DFT (r2SCAN) gives SrPtS3 (space group No. 62) a ⟨V_Bader⟩(Sr) of 17.8 Å³, a ⟨V_Bader⟩(Pt) of 16.2 Å³ and a ⟨V_Bader⟩(S) of 23.2 Å³.
DFT (r2SCAN) gives pyrite-type PdS2 a real relative permittivity (n² − k²) at 633 nm of 3.4 and an imaginary permittivity ε″ at 633 nm of 3.1.
hybrid DFT (HSE06) predicts that Sc2S3 (space group P-3m1) has a calculated smallest direct band-gap energy E_g,dir of 3.32 eV and a calculated electronic band gap E_g with SOC included of 2.51 eV. Experimentally, Sc2S3 (Fddd) has a band gap of 2.8 eV and a band gap of 2.78 eV.
DFT (r2SCAN) predicts that ferroelectric LiNbO3 (space group R3c) (+2.4% uniaxial strain along [0001]) has a lowest ω_opt(Γ) (< 0 if imaginary) of 157.2 cm⁻¹, a lattice thermal conductivity (κ_xx + κ_yy + κ_zz)/3 at 300 K of 4.243 W m⁻¹ K⁻¹, a κ_L (⊥ c, 300 K) of 3.790 W m⁻¹ K⁻¹, a c-axis phonon thermal conductivity κ_ph at T = 300 K of 5.147 W m⁻¹ K⁻¹ and a direction-averaged lattice contribution to the thermal conductivity at 300 K with every element isotopically pure of 4.249 W m⁻¹ K⁻¹. In the lab, unstrained LiNbO3 (R3c) shows a thermal conductivity of 4.6 W/(m K), a thermal conductivity of 4.5 W/(m K) (single crystal, in the basal plane, 300 K) and a thermal conductivity of 4.4 W/(m K) (single crystal, along c, 300 K).
r2SCAN with HSE06 band edges gives a substitutional Eu impurity at the Mg site in Mg2Si2As3P (space group No. 5) (remark: further charges may be stable) a ZPL energy for electron capture by the +1 charge state of 1.23 eV, a lattice relaxation energy for electron capture by the +1 charge state of 0.15 eV, a mean phonon energy ħω for electron capture at q = +1 of 29 meV, a classical barrier for nonradiative electron capture in the +1 charge state of 2.00 eV, a peak photon energy emitted if electron capture by the +1 charge state is radiative of 1.09 eV and a full width at half maximum of the emission band at 300 K for electron capture at charge +1 of 0.22 eV.
DFT (r2SCAN) predicts that L12 LiAl3 has an interband imaginary permittivity ε″ at 3 eV of 13 and an interband imaginary permittivity ε″ at 5 eV of 2.1.
r2SCAN+rVV10 gives luzonite Ga3AlAs4 (space group No. 215) a crystal density of 4.93 g/cm3, an energy above the lowest-energy combination of other phases of 3 meV per atom and a cohesive energy (E_coh) of 3.61 eV atom⁻¹.
r2SCAN+rVV10 predicts that CuAu-I ordered InGaAs2 (112) has an E_vac − E_VBM of 5.1 eV.
DFT (r2SCAN) gives Na2MgSiO4 (space group No. 7) (absolute temperature 300 K) a lattice thermal conductivity κ_L of an individual 100 nm crystallite along the a axis of 3.9 W m⁻¹ K⁻¹, a single-grain lattice thermal conductivity κ_l (b axis, 100 nm grain) of 3.3 W m⁻¹ K⁻¹ and a single-grain lattice thermal conductivity κ_l (c axis, 100 nm grain) of 4.5 W m⁻¹ K⁻¹.
r2SCAN+rVV10 gives Ba2TaS4 (space group No. 139) an electronic density of states N(E_F) with SO coupling of 0.28 per eV per atom.
DFT (r2SCAN) predicts that YGe2 (space group Cmmm) has an E_f of -0.6 eV atom⁻¹.
DFT (r2SCAN) gives Na3MoO3N (space group No. 31) a C44 of 16.8 GPa, a C55 of 23.5 GPa and a C66 of 17.5 GPa.